Computed values

Q: What does HSEsol give for zinc-blende InP (F-43m)?
A: The conventional cell volume is 200.4 Å³ and the number of atoms in the cell is 8.

Task: estimate the r²SCAN result for TaGa (Cmcm).
Answer: volume of the conventional unit cell 129.4 Å³ and number of formula units Z 4

Task: estimate the LAK result for CdS (P63mc).
Answer: unit cell volume (Z = 8) 426.2 Å³

Q: What does r2SCAN+U give for hexagonal Ba$_2$MnTcO$_6$ (P-6m2, hexagonal)?
A: The conventional cell volume (20 atoms) is 265.8 Å³.

Task: estimate the r2SCAN+D3(BJ)-ATM+SOC result for orthorhombic Y$_3$Ag$_2$AuCu$_3$In$_3$ (Imm2, orthorhombic).
Answer: unit-cell volume (24 atoms) 463.6 Å³

Task: estimate the r2SCAN+rVV10 result for monoclinic Rb$_2$CeBr$_4$Cl$_2$ (C2/m, monoclinic).
Answer: cell volume V 598.9 Å³ and number of atoms in the cell 18

Q: What does r2SCAN+D3(BJ) give for Cd6SSe5 (R3)?
A: The volume of the unit cell (hexagonal axes) is 1001 Å³ and the number of atoms in the cell is 36.

Task: estimate the r2SCAN+rVV10 result for monoclinic Ga$_2$Hf$_2$O$_7$ (C2/m, monoclinic).
Answer: unit cell volume (Z = 2) 268.4 Å³

Q: What does r²SCAN give for monoclinic CuSnCl$_3$ (Pm, monoclinic)?
A: The unit cell volume (5 atoms) is 137.0 Å³.

Q: What does PET-OMat-S (machine-learned potential) give for rhombohedral PbHgSSe (R3m, rhombohedral)?
A: The conventional cell volume (hexagonal axes) is 397.7 Å³, the number of atoms in the cell is 12 and the volume per atom is 33.14 Å³.

Q: What does r²SCAN give for Li2CaPaF8 (I-4)?
A: The conventional cell volume (Z = 2) is 301.7 Å³.

Q: What does r2SCAN+rVV10 give for CrZrTe4 (P2/m)?
A: The unit cell volume is 171.4 Å³ and the number of atoms in the cell is 6.

Q: What does r²SCAN give for Nb5Pd4As4 (I4/m)?
A: The cell volume (Z = 2) is 420.7 Å³.

Q: What does r²SCAN give for hexagonal PbCdSSe (P6$_3$mc, hexagonal)?
A: The volume of the unit cell is 230.8 Å³, the number of formula units Z is 2 and the volume per atom is 28.85 Å³.

Task: estimate the PBEsol result for cubic AuIn$_2$ (Fm-3m, cubic).
Answer: volume of the conventional unit cell 280.4 Å³ and number of formula units Z 4

Task: estimate the r²SCAN result for Hf4NbGa3 (I4/mmm).
Answer: conventional cell volume 294.9 Å³ and number of atoms in the cell 16